Computed values

ZnY2S4 (Pnma, orthorhombic) (300 K) was studied in r2SCAN, where its third-order anharmonic force in classically sampled thermal configurations as a percent of the harmonic force equals 20, its four-phonon percentage of the total scattering rate of heat-carrying phonons equals 7 and its percentage of κ_lat carried by phonon coherences equals 6.

Within r2SCAN+rVV10, Sn2CaN2 (R-3m, rhombohedral) (600 K) is found to have a third-order anharmonic force in classically sampled thermal configurations as a percent of the harmonic force of 24, a four-phonon percentage of the total scattering rate of heat-carrying phonons of 8 and a percentage of κ_lat carried by phonon coherences of 4.

Within r2SCAN, TiRh3 (Pm-3m) (at 300 K) is found to have a third-order anharmonic force in classically sampled thermal configurations as a percent of the harmonic force of 15, a four-phonon percentage of the total scattering rate of heat-carrying phonons of 17 and a percentage of κ_lat carried by phonon coherences of 1.

Within r2SCAN+rVV10, Hf2La2O5Te2 (I4/mmm, tetragonal) (300 K) is found to have a third-order anharmonic force in classically sampled thermal configurations as a percent of the harmonic force of 16, a four-phonon percentage of the total scattering rate of heat-carrying phonons of 6 and a percentage of κ_lat carried by phonon coherences of 3.

Within r2SCAN, CaAsP (C2, monoclinic) (600 K) is found to have a third-order anharmonic force in classically sampled thermal configurations as a percent of the harmonic force of 27, a four-phonon percentage of the total scattering rate of heat-carrying phonons of 8 and a percentage of κ_lat carried by phonon coherences of 10.

Within r2SCAN+rVV10, CrPSeS3 (C2/m, monoclinic) (600 K) is found to have a third-order anharmonic force in classically sampled thermal configurations as a percent of the harmonic force of 22, a four-phonon percentage of the total scattering rate of heat-carrying phonons of 11 and a percentage of κ_lat carried by phonon coherences of 4.

CrHfTaO6 (P42nm) (at 600 K) was studied in r2SCAN+U, where its third-order anharmonic force in classically sampled thermal configurations as a percent of the harmonic force equals 19, its four-phonon percentage of the total scattering rate of heat-carrying phonons equals 12 and its percentage of κ_lat carried by phonon coherences equals 13.

Within r2SCAN, MgTeO4 (P2/c, monoclinic) (300 K) is found to have a third-order anharmonic force in classically sampled thermal configurations as a percent of the harmonic force of 13, a four-phonon percentage of the total scattering rate of heat-carrying phonons of 3 and a percentage of κ_lat carried by phonon coherences of 2.

Within r2SCAN, ZrEuS3 (Pnma, orthorhombic) (600 K) is found to have a third-order anharmonic force in classically sampled thermal configurations as a percent of the harmonic force of 26, a four-phonon percentage of the total scattering rate of heat-carrying phonons of 22 and a percentage of κ_lat carried by phonon coherences of 26.

PtZn2O4 (Imma, orthorhombic) (300 K) was studied in r2SCAN, where its third-order anharmonic force in classically sampled thermal configurations as a percent of the harmonic force equals 15, its four-phonon percentage of the total scattering rate of heat-carrying phonons equals 6 and its percentage of κ_lat carried by phonon coherences equals 2.

arsenopyrite-type RuSbS (300 K) was studied in r2SCAN, where its third-order anharmonic force in classically sampled thermal configurations as a percent of the harmonic force equals 12, its four-phonon percentage of the total scattering rate of heat-carrying phonons equals 2 and its percentage of κ_lat carried by phonon coherences equals 0.00.

Within r2SCAN+U, rhabdophane-type cerium phosphate (600 K) is found to have a third-order anharmonic force in classically sampled thermal configurations as a percent of the harmonic force of 19, a four-phonon percentage of the total scattering rate of heat-carrying phonons of 19 and a percentage of κ_lat carried by phonon coherences of 19.